Computed values

- Au2Mo4S9 in P21: HSE06+D3 unit cell volume 539.7 Å³, number of formula units Z 2
- cubic potassium hexafluoroniobate(V) in Fm-3m: r²SCAN unit cell volume 753.9 Å³, number of atoms in the cell 32
- trigonal Mg₂Hg₄SSe₅ in P3m1: SevenNet-l3i5 (machine-learned potential) volume of the conventional unit cell (12 atoms) 347.6 Å³
- tetragonal Ba₂SbBr in P4/mmm: r²SCAN cell volume (4 atoms) 167.8 Å³
- zinc(II) selenide: rSCAN unit cell volume 181.8 Å³, number of formula units Z 4
- monoclinic lithium azide in C2/m: r²SCAN unit cell volume (8 atoms) 85.84 Å³
- monoclinic La₂B₈O₁₅ in P2/c: r²SCAN unit cell volume (50 atoms) 434.5 Å³, volume per atom 8.690 Å³
- monoclinic Pt₂GeSi₂ in P2₁/m: PET-MAD-S 1.6 (machine-learned potential) unit cell volume 170.2 Å³, number of formula units Z 2